Calculated properties

Q: What does PBE+D3(BJ) give for Ga2AlBi3 in P63mc?
A: The volume of the unit cell is 390.8 Å³, the number of atoms in the cell is 12 and the volume per atom is 32.57 Å³.

Q: What does r²SCAN+rVV10 give for tetragonal AlTa2O6 in P42/mnm, No. 136?
A: The volume of the unit cell (18 atoms) is 191.5 Å³.

Task: estimate the HSE06 result for orthorhombic BiInSb2Te6 in Imm2, No. 44.
Answer: volume of the unit cell (Z = 2) 638.5 Å³

Task: estimate the SevenNet-l3i5 (machine-learned potential) result for tetragonal FeIr3 in I4/mmm, No. 139.
Answer: volume of the unit cell 109.9 Å³, number of formula units Z 2 and volume per atom 13.74 Å³

Q: What does PBE+D3(BJ) give for ZnPbF6 in P4/mmm?
A: The volume of the unit cell is 147.6 Å³ and the number of atoms in the cell is 8.

Task: estimate the r2SCAN result for monoclinic AuAgS4 in P2/c, No. 13.
Answer: volume of the unit cell (12 atoms) 250.3 Å³

Q: What does r²SCAN+D4 give for ZrCl2 in C2/m?
A: The volume of the unit cell (Z = 6) is 403.6 Å³.

Task: estimate the PET-MAD-S 1.6 (machine-learned potential) result for rock-salt SnAs in Fm-3m.
Answer: volume of the unit cell 191.2 Å³ and number of formula units Z 4

Q: What does PET-MAD-S 1.6 (machine-learned potential) give for orthorhombic GeCPb6 in Cmm2, No. 35?
A: The volume of the unit cell is 566.7 Å³, the number of formula units Z is 2 and the volume per atom is 35.42 Å³.

Task: estimate the r2SCAN result for tetragonal Ta2Co2GaSb in I-42d, No. 122.
Answer: volume of the unit cell (Z = 4) 390.7 Å³ and volume per atom 16.28 Å³

Q: What does r2SCAN give for tetragonal Ba4Hf3SnO12 in P4/mmm, No. 123?
A: The volume of the unit cell is 287.2 Å³ and the number of formula units Z is 1.

Q: What does LDA give for rhombohedral Li2Hg2PSb in R3m, No. 160?
A: The volume of the unit cell (hexagonal axes) is 374.8 Å³ and the number of formula units Z is 3.